Calculated properties

Compound; Space group; Theory; Result
Cu2ZnO4; P3m1; DFT (r2SCAN); "PDOS(EF) of copper 3d orbitals per eV per atom of Cu 0.36; PDOS(EF) of zinc 3d orbitals per eV per atom of Zn 0.11; PDOS(EF) of oxygen 2p orbitals per eV per atom of O 0.39"
Ti2RhSn; P4/mmm; DFT (r2SCAN); "PDOS(EF) of titanium 3d orbitals per eV per atom of Ti 0.73; PDOS(EF) of rhodium 4d orbitals per eV per atom of Rh 0.42; PDOS(EF) of tin 5s orbitals per eV per atom of Sn 0.020; PDOS(EF) of tin 5p orbitals per eV per atom of Sn 0.19"